tetragonal Hf6Zn4InPb [I4/mmm] by r2SCAN meta-GGA => volume of the unit cell (Z = 2) 461.5 Å³
tetragonal Mg2BeHgTe4 [P-42m] by r²SCAN+D3(BJ) => volume of the unit cell (Z = 1) 243.9 Å³
SrSn [Cmcm] by r2SCAN meta-GGA => volume of the unit cell 279.0 Å³, number of atoms in the cell 8
SnC6 [P6/mmm] by PET-OMat-S (machine-learned potential) (remark: doubtful: it relaxed to a cell whose proportions differ from the given one's by over 8%) => volume of the unit cell (7 atoms) 129.0 Å³, volume per atom 18.42 Å³
hexagonal Ni2Sb2Se5 [P63/mmc] by r²SCAN+rVV10 => volume of the unit cell 396.4 Å³, number of atoms in the cell 18
rhombohedral lithium hexafluorophosphate [R-3] by r²SCAN0 => volume of the unit cell (hexagonal axes, 24 atoms) 252.2 Å³
monoclinic Ti3WAl4 [C2/m] by r2SCAN meta-GGA => volume of the unit cell 250.9 Å³, number of formula units Z 2
fcc lithium by MACE-MPA-0 (machine-learned potential) => volume of the unit cell 79.98 Å³, number of atoms in the cell 4
alpha-triphosphorus pentanitride [C2/c] by HSE06 hybrid DFT => volume of the unit cell 393.6 Å³, number of atoms in the cell 32, volume per atom 12.30 Å³
Sr4N2Cl5 [Immm] by r²SCAN+rVV10 => volume of the unit cell (22 atoms) 535.5 Å³
orthorhombic Ba2ScGaSe5 [Cmc21] by r²SCAN+rVV10 => volume of the unit cell (36 atoms) 1005 Å³, volume per atom 27.93 Å³
CoPd2Al3 [P-3m1] by EAM (force field) => volume of the unit cell (Z = 1) 90.87 Å³
cubic NaSrTaSiO6 [F-43m] by HSE06 hybrid DFT => volume of the unit cell (Z = 4) 428.4 Å³
cubic Ba2ScRuO6 [Fm-3m] by r2SCAN meta-GGA => volume of the unit cell 539.6 Å³, number of formula units Z 4
tetragonal Ba2Y2Co4O11 [P4/mmm] by r2SCAN meta-GGA => volume of the unit cell 226.9 Å³, number of formula units Z 1
orthorhombic Sn2ZrTiO6 [Amm2] by MACE-MPA-0+D3(BJ) (machine-learned potential) (remark: doubtful: it relaxed to a cell whose proportions differ from the given one's by over 8%) => volume of the unit cell 282.0 Å³, number of atoms in the cell 20
YbAl2 [Fd-3m] by BEEF-vdW => volume of the unit cell (24 atoms) 489.8 Å³
trigonal La3Ga5ZrO14 [P321] by r2SCAN meta-GGA => volume of the unit cell (23 atoms) 308.4 Å³, volume per atom 13.41 Å³
monoclinic YSc2Al3N6 [C2/m] by PET-OMAD-S (machine-learned potential) => volume of the unit cell (24 atoms) 264.5 Å³
monoclinic Bi4Sb2Te9 [C2/m] by r²SCAN+D3(BJ) => volume of the unit cell (Z = 2) 1034 Å³, volume per atom 34.45 Å³
Cd5BeS4Se2 [Pmm2] by r2SCAN meta-GGA => volume of the unit cell (12 atoms) 292.1 Å³
orthorhombic LaCo2Ga5 [Immm] by DFT (PBEsol) => volume of the unit cell (Z = 2) 262.9 Å³
Fe4Pt5Ni [P4/mmm] by EAM (force field) => volume of the unit cell (Z = 1) 127.9 Å³
rhombohedral Al3SbO6 [R-3] by r²SCAN+rVV10 => volume of the unit cell (hexagonal axes) 670.2 Å³, number of atoms in the cell 60, volume per atom 11.17 Å³